First-principles data

When La3ScSe4 in Cmmm is calculated with r2SCAN+rVV10, the energy width ΔE of the hyperbolic window is 0.00 eV and the mean imaginary dielectric constant ε₂ due to interband transitions at wavelengths of 800 to 2500 nm is 5.3.
We ran r²SCAN on Ca2Zn5Ga3 in Ibam, no. 72 and found that its energy width ΔE of the hyperbolic window is 0.00 eV and its mean imaginary dielectric constant ε₂ due to interband transitions at wavelengths of 800 to 2500 nm is 25.
We ran r²SCAN on MgZr2Cu6 in P6/mmm, no. 191 and found that its energy width ΔE of the hyperbolic window is 0.00 eV and its mean imaginary dielectric constant ε₂ due to interband transitions at wavelengths of 800 to 2500 nm is 51.
When Ti4AsN2 in Cmcm, no. 63 is calculated with r²SCAN, the energy width ΔE of the hyperbolic window is 0.00 eV and the mean imaginary dielectric constant ε₂ due to interband transitions at wavelengths of 800 to 2500 nm is 45.
We ran r²SCAN on Y3Au2Ga3 in Cmcm and found that its energy width ΔE of the hyperbolic window is 0.00 eV and its mean imaginary dielectric constant ε₂ due to interband transitions at wavelengths of 800 to 2500 nm is 37.
We ran r²SCAN on SrPt5Ga3 in Cmcm, no. 63 and found that its energy width ΔE of the hyperbolic window is 0.00 eV and its mean imaginary dielectric constant ε₂ due to interband transitions at wavelengths of 800 to 2500 nm is 43.
When Y2In2AlSn3 in Pmmm, no. 47 is calculated with r²SCAN, the energy width ΔE of the hyperbolic window is 0.00 eV and the mean imaginary dielectric constant ε₂ due to interband transitions at wavelengths of 800 to 2500 nm is 49.
When Pt4AuZn5 in P4/mmm, no. 123 is calculated with r²SCAN, the energy width ΔE of the hyperbolic window is 0.00 eV and the mean imaginary dielectric constant ε₂ due to interband transitions at wavelengths of 800 to 2500 nm is 24.